When Zn2TiSi in P4/mmm is calculated with DFT-LDA, the formation energy is -0.39 eV per atom.
When Ir2Re in Cmcm is calculated with r²SCAN, the formation energy is -0.25 eV per atom.
We ran r²SCAN on La2ZnTiO6 in R-3 and found that its formation energy is -3.26 eV per atom.
When Co7Ti5 in P-3m1 is calculated with r²SCAN, the formation energy is -0.21 eV per atom.
We ran PET-OMat-S (machine-learned potential) on AuNi2Hf2 in P4/mbm and found that its formation energy is -0.60 eV per atom.
When CaNi2P2 in I4/mmm is calculated with r²SCAN, the formation energy is -0.93 eV per atom.
We ran r2SCAN+rVV10 on PbH2 in P4/nmm and found that its formation energy is 0.07 eV per atom.
When IrLa4Se3 in Cmmm is calculated with r2SCAN+rVV10, the formation energy is -1.88 eV per atom.